Simulation summary

triclinic In(OH)₂F·H₂O (space group P1̄, triclinic) by hybrid DFT (HSE06) => computed minimum direct band gap 5.45 eV
orthorhombic Fe₂K₄O₃ (space group Ama2, orthorhombic) by DFT (r2SCAN) => computed minimum direct band gap 1.41 eV